DFT results

Calculations on Cr₂Se₃ (dichromium triselenide) [P-31c] with PBEsol yield a unit cell volume (Z = 4) of 386.2 Å³.

Calculations on ordered YScAl₀.₅In₀.₅P₃ [P2/m] with PBEsol yield a unit cell volume (12 atoms) of 235.5 Å³.

Calculations on MgCdAsCl [P-6m2] with PBEsol yield a unit cell volume of 100.1 Å³, a number of atoms in the cell of 4 and a volume per atom of 25.01 Å³.

With MACE-MPA-0 (machine-learned potential), we obtain for Heusler MnFe₂Si a unit cell volume of 173.7 Å³ and a number of formula units Z of 4.

With PET-OMat-S (machine-learned potential), we obtain for Hf₄Pt₄ZnCd₃ [P-1] a unit cell volume of 223.7 Å³, a number of formula units Z of 1 and a volume per atom of 18.64 Å³.

With r²SCAN+rVV10, we obtain for AsScSeTe2 [R3m] a unit cell volume (hexagonal axes, 15 atoms) of 398.2 Å³ and a volume per atom of 26.55 Å³.

Calculations on Ti₂O₃ (titanium sesquioxide) [R-3m] with PBE yield a unit cell volume (hexagonal axes, Z = 3) of 353.2 Å³ and a volume per atom of 23.55 Å³.

With r²SCAN, we obtain for BaAlF₆ [Fm-3m] a unit cell volume (Z = 4) of 677.1 Å³.

With r²SCAN+rVV10, we obtain for Cs₃K₃SrI₈ [R-3m] a unit cell volume (hexagonal axes, Z = 3) of 2322 Å³.

With SevenNet-0+D3(BJ) (machine-learned potential), we obtain for SrTiAs2O8 [C2/c] a unit cell volume (Z = 4) of 671.1 Å³.

With PBEsol, we obtain for ScNiNS [P4/mmm] a unit cell volume (4 atoms) of 50.28 Å³.

Calculations on PbMgSe₂ [Cm] with r²SCAN+rVV10 yield a unit cell volume of 215.4 Å³ and a number of formula units Z of 2.